Computed values

According to r2SCAN+rVV10, Y8InS4 in I4/m, no. 87 has a modulus of elasticity in shear of 40.2 GPa, a Young's modulus of 102 GPa, a Poisson's ratio ν of 0.26, a mass per unit volume of 4.83 g/cc, a bulk modulus under hydrostatic loading of 71.0 GPa and a universal anisotropy index A^U of 0.43.

According to r2SCAN+rVV10, C16H4N4Cl4 in P-1 has a 11 component of the elastic stiffness tensor in Voigt notation of 26.2 GPa, a 12 component of the elastic stiffness tensor in Voigt notation of 9.6 GPa, a 13 component of the elastic stiffness tensor in Voigt notation of 9.1 GPa, a 22 component of the elastic stiffness tensor in Voigt notation of 42.2 GPa, a 23 component of the elastic stiffness tensor in Voigt notation of 19.4 GPa and a 33 component of the elastic stiffness tensor in Voigt notation of 16.5 GPa.

At the DFT-r2SCAN level, MgAu8In2 in Immm, no. 71 shows a mean ε2 over 800–2500 nm (interband only, no Drude term) of 43.

According to DFT-r2SCAN, Ta8CN7 in Fm-3m, no. 225 has a 11 component of the elastic stiffness tensor in Voigt notation of 706 GPa, a 12 component of the elastic stiffness tensor in Voigt notation of 162 GPa and a 44 component of the elastic stiffness tensor in Voigt notation of 80.4 GPa.

According to OFR2, B5P3BiSb in R3m, no. 160 has an electronic density of states near the Fermi level (within about 0.2 eV) of 0.075 states/eV per atom.

According to DFT-r2SCAN, Nd2As4O9 in P-1 has a 11 component of the elastic stiffness tensor in Voigt notation of 122 GPa, a 12 component of the elastic stiffness tensor in Voigt notation of 30.6 GPa, a 13 component of the elastic stiffness tensor in Voigt notation of 9.0 GPa, a 22 component of the elastic stiffness tensor in Voigt notation of 115 GPa, a 23 component of the elastic stiffness tensor in Voigt notation of 13.8 GPa and a 33 component of the elastic stiffness tensor in Voigt notation of 45.5 GPa.

According to DFT-r2SCAN, Cs2LiPdF6 in C2/m, no. 12 has a distance to the convex hull of 47 meV/atom, a cohesive energy of 3.72 eV per atom and a mass per unit volume of 4.67 g/cc.

At the DFT (LDA) level, PtGe3Se4Te4 in Cm, no. 8 shows an electronic density of states near the Fermi level (within about 0.4 eV) of 0.547 states/eV per atom.

According to MS-PBEl, the neutral S self-interstitial (S_i) in Ti3InS6 in P-3m1, no. 164 (30-atom cell, from the pure elements) (remark: doubtful: it includes the strain energy of another functional's geometry) has an energy of formation of 0.20 eV.

According to DFT-r2SCAN, Sc4MgAl3 in P4/mmm, no. 123 has a formation energy per atom of -0.39 eV per atom.

At the r2SCAN+rVV10 level, AcBrClF in R3m, no. 160 (at 300 K) shows a cubic-to-harmonic force ratio in percent at classical thermal displacements of 18, a four-phonon percentage of the total scattering rate of heat-carrying phonons of 14 and a percentage of κ_lat carried by phonon coherences of 2.

According to r2SCAN+rVV10, HfTe3 in P21/m, no. 11 has an ω_max of 195 cm⁻¹, a phonon band centre of 107 cm⁻¹, a TD derived from the average phonon frequency of 206 K, a largest frequency gap in the phonon band structure of 0 cm⁻¹, a ZPE of 20.0 meV/atom and a specific heat capacity at constant volume cV (T = 298 K) of 0.173 J/(g K).

At the r2SCAN with HSE06 band edges level, N on O's site in La2YRhO6 in P21/c (site 4e at 0.37 0.21 0.06) shows an unpaired electron number in the q = +1 state of 2, an unpaired electron number in the q = 0 state of 1 and an unpaired electron number in the q = -1 state of 0.00.

According to DFT-HSE06, SnO2 in C2/m (on the lattice of PbO2) has a computed bandgap energy of 1.70 eV. In experiments on unstrained SnO2 (rutile, P42/mnm), the band gap is 3.62 eV (298 K).

At the DFT-r2SCAN level, Eu3Rh2H12 in P-3m1, no. 164 shows a Rh–H nearest-neighbor distance of 1.65 angstrom and a Eu–H nearest-neighbor distance of 2.51 angstrom.

According to DFT-r2SCAN, SrAl2S4 in I422, no. 97 has a 11 component of the elastic stiffness tensor in Voigt notation of 59.8 GPa, a 12 component of the elastic stiffness tensor in Voigt notation of 23.8 GPa, a 13 component of the elastic stiffness tensor in Voigt notation of 19.7 GPa, a 33 component of the elastic stiffness tensor in Voigt notation of 130 GPa, a 44 component of the elastic stiffness tensor in Voigt notation of 26.0 GPa and a 66 component of the elastic stiffness tensor in Voigt notation of 19.5 GPa.